{"compound": "TiRuRhAl", "space_group": "P4mm", "method": "GGA-PBEsol", "volume of the unit cell (Z = 1) [Å³]": 54.89}
{"compound": "InAcO3", "space_group": "Pnma", "method": "r²SCAN", "volume of the unit cell [Å³]": 294.6, "number of atoms in the cell": 20}
{"compound": "CsRbKCdF5", "space_group": "Imm2", "method": "SOGGA", "volume of the unit cell (18 atoms) [Å³]": 360.1}
{"compound": "CdZnMg4Se6", "space_group": "P1", "method": "optPBE-vdW", "volume of the unit cell (Z = 1) [Å³]": 323.0}